Calculated properties

## Ga$_{4}$Ta$_{3}$Zr$_{3}$ [Amm2]
PET-OMat-S (machine-learned potential) results
unit cell volume: 365.5 Å³
number of atoms in the cell: 20
volume per atom: 18.28 Å³